At the r2SCAN level, Zn4Ga (R-3m) shows a unit cell volume (hexagonal axes, Z = 3) of 225.8 Å³.
At the r2SCAN level, YHfPd2 (R-3m) shows a cell volume V (hexagonal axes, Z = 3) of 248.4 Å³.